calcium bismuthide (Ca3Bi2) (R-3)
functional: GGA-PBEsol
formation energy per atom: -0.9 eV per atom
observed: Ca3Bi2 (phase not stated): formation enthalpy = -126 kcal/mol (298 K)